When BaSnF6 (R-3) is calculated with PET-MAD-S 1.6 (machine-learned potential), the conventional cell volume (hexagonal axes) is 350.6 Å³ and the number of formula units Z is 3.
When orthorhombic BeHfTe (Cmcm) is calculated with r²SCAN+rVV10, the volume of the unit cell (12 atoms) is 240.0 Å³.
When BaLaCoSe4 (I4mm) is calculated with PBEsol, the unit cell volume is 343.4 Å³, the number of formula units Z is 2 and the volume per atom is 24.53 Å³.
When orthorhombic Mn<sub>6</sub>Fe<sub>3</sub>InGa<sub>2</sub> (Imm2) is calculated with r²SCAN, the conventional cell volume is 337.4 Å³ and the number of formula units Z is 2.
We ran r²SCAN+rVV10 on monoclinic Hf<sub>2</sub>SnSe<sub>6</sub> (C2/m) and found that its volume of the conventional unit cell (18 atoms) is 472.9 Å³.
When Ba8Zr3TiSe2S14 (P4mm) is calculated with vdW-DF3-opt2, the unit cell volume (28 atoms) is 770.0 Å³ and the volume per atom is 27.50 Å³.
We ran LDA on monoclinic VPt<sub>2</sub>Se<sub>4</sub>Te<sub>2</sub> (C2/m) and found that its unit cell volume is 389.3 Å³ and its number of formula units Z is 2.
When hexagonal Gd<sub>2</sub>Co<sub>12</sub>P<sub>7</sub> (P-6) is calculated with r²SCAN, the volume of the unit cell is 250.9 Å³, the number of atoms in the cell is 21 and the volume per atom is 11.95 Å³.
We ran r²SCAN on trigonal HfWTiN<sub>3</sub> (P-3m1) and found that its conventional cell volume (Z = 2) is 124.7 Å³.
When tetragonal Ta<sub>5</sub>Mo<sub>11</sub> (P4/mmm) is calculated with r²SCAN, the volume of the unit cell (16 atoms) is 260.3 Å³.
When trigonal Pt<sub>3</sub>Pd<sub>2</sub>Zn<sub>4</sub> (P-3m1) is calculated with PBEsol, the unit cell volume is 126.2 Å³ and the number of atoms in the cell is 9.
We ran r²SCAN+U on tetragonal Ni<sub>37</sub>O<sub>40</sub> (I4/mmm) and found that its unit cell volume (154 atoms) is 1443 Å³.
We ran r²SCAN on orthorhombic ZrGe<sub>3</sub> (Pmma) and found that its unit cell volume is 171.3 Å³ and its number of formula units Z is 2.
When triclinic MgZnNiMnTi<sub>4</sub>O<sub>12</sub> (P1) is calculated with r²SCAN+U, the cell volume is 208.2 Å³, the number of atoms in the cell is 20 and the volume per atom is 10.41 Å³.
We ran PBE on Ta4ReNi4Os (P4mm) and found that its conventional cell volume (Z = 1) is 144.7 Å³ and its volume per atom is 14.47 Å³.
When monoclinic zinc tungstate is calculated with N12, the cell volume V is 130.6 Å³, the number of atoms in the cell is 12 and the volume per atom is 10.89 Å³.
We ran r²SCAN on rhombohedral TaCo<sub>3</sub> (R-3m) and found that its conventional cell volume (hexagonal axes, 36 atoms) is 426.2 Å³.
We ran PBEsol on tetragonal Sc<sub>2</sub>NiAl<sub>4</sub>Ge<sub>2</sub> (I4/mmm) and found that its volume of the conventional unit cell is 299.7 Å³ and its number of atoms in the cell is 18.
We ran PBEsol on trigonal Zr<sub>2</sub>NbN<sub>3</sub> (P-3m1) and found that its unit-cell volume is 68.01 Å³, its number of formula units Z is 1 and its volume per atom is 11.34 Å³.
We ran r²SCAN+rVV10 on triclinic Ag<sub>17</sub>Te<sub>2</sub> (P-1) and found that its unit cell volume is 365.6 Å³, its number of formula units Z is 1 and its volume per atom is 19.24 Å³.
When orthorhombic Cs<sub>2</sub>NaAlBi<sub>2</sub> (Ibam) is calculated with r²SCAN+rVV10, the cell volume is 923.3 Å³ and the number of atoms in the cell is 24.
When tetragonal Ni<sub>4</sub>BC (I422) is calculated with PET-OMat-S (machine-learned potential), the unit cell volume (12 atoms) is 104.5 Å³.
When orthorhombic gallium(III) sulfide (Imm2) is calculated with PET-OMAD-S (machine-learned potential), the volume of the unit cell (Z = 2) is 212.7 Å³ and the volume per atom is 21.27 Å³.
When orthorhombic Sr<sub>3</sub>SnSe<sub>4</sub> (Cmc2<sub>1</sub>) is calculated with r²SCAN+rVV10, the volume of the unit cell is 964.5 Å³, the number of formula units Z is 4 and the volume per atom is 30.14 Å³.
We ran PET-OMat-S (machine-learned potential) on rhombohedral PbSnTe<sub>2</sub> (R-3m) and found that its unit cell volume (hexagonal axes) is 410.7 Å³ and its number of formula units Z is 3.
When monoclinic ordered Hf<sub>0.125</sub>Zr<sub>0.875</sub>Si (C2) is calculated with PET-OMat-S (machine-learned potential), the unit cell volume (32 atoms) is 564.5 Å³.
We ran MACE-MPA-0 (machine-learned potential) on V5Mo (P-3m1) and found that its unit cell volume is 82.36 Å³ and its number of atoms in the cell is 6.
When monoclinic nitric oxide (P2<sub>1</sub>/c) is calculated with r²SCAN+D3(BJ) (remark: doubtful: it relaxed to a cell whose proportions differ from the given one's by over 8%), the volume of the conventional unit cell is 104.3 Å³, the number of atoms in the cell is 8 and the volume per atom is 13.04 Å³.
We ran PBEsol on monoclinic ordered AlTa<sub>0.5</sub>Nb<sub>0.5</sub>O<sub>4</sub> (Cm) and found that its cell volume is 285.3 Å³ and its number of atoms in the cell is 24.
We ran PBEsol on HgMg3S3Te (P3m1) and found that its volume of the unit cell is 205.5 Å³ and its number of formula units Z is 1.
We ran PET-OMat-S (machine-learned potential) on Pd4Se (P-421c) and found that its unit cell volume (10 atoms) is 161.6 Å³.
When orthorhombic CsNd<sub>2</sub>CuSe<sub>3</sub>S (Cmcm) is calculated with HSE06, the volume of the unit cell is 913.0 Å³ and the number of formula units Z is 4.